Simulation summary

[r2SCAN meta-GGA] Pt-Ga-Sn compound Pt2GaSn (P21/m), (0 0 1)-oriented surface, top layer Ga, then 2 Pt: surface formation energy = 1.05 J m⁻²
[r2SCAN meta-GGA] TlAgZn2As2S6(1 1 2) slab (I-42m) (remark: may be polar): surface formation energy = 0.38 J m⁻²